Calculated properties

Within r2SCAN, AlY8Sb3Te4 (R-3m, No. 166) is found to have a volume of the unit cell (hexagonal axes) of 1422 Å³ and a number of atoms in the cell of 48.